First-principles data

Compound	Space group	System	lab value	Method	Remark	Result
potassium hexachlorotantalate(IV)	Fm-3m	-	-	r2SCAN+rVV10	-	net magnetization 0.1 μ_B/atom
germanium telluride	Cmcm	-	GeTe (R3m): refractive index = 6 (polycrystal, 298 K, zero-frequency limit, electronic part only), electronic permittivity = 36 (295 K)	r2SCAN+rVV10 shifted to the HSE06 gap	-	long-wavelength refractive index 6.63; clamped-ion dielectric permittivity ε(∞) 43.9; birefringence in the long-wavelength limit 3.929; birefringence Δn at 589 nm 2.151; photon energy hν at the 1 per micron onset of direct absorption 0.82 eV; calculated onset energy in excess of the band gap Eg 0.32 eV
zinc tin arsenide	R3m	free holes	-	HSE06 with spin–orbit coupling	-	thermoelectric power at 300 K and a carrier density of 1e+18 cm⁻³ 74 μV K⁻¹; thermoelectric power at 300 K and a carrier density of 1e+19 cm⁻³ 179 μV K⁻¹; thermoelectric power at 300 K and a carrier density of 1e+20 cm⁻³ 83 μV K⁻¹; thermoelectric power at 300 K and a carrier density of 1e+21 cm⁻³ 24 μV K⁻¹
thortveitite-type zinc pyrovanadate	-	O vacancy, 2c site (0, 0, 0.5), most favorable growth conditions for this defect	-	r2SCAN with HSE06 band edges	further charges may be stable; The perfect crystal gains by a distortion that a defect or a carrier set off in another calculation, so it is probably unstable at 0 K, and these numbers are for the undistorted form	midgap formation energy -0.98 eV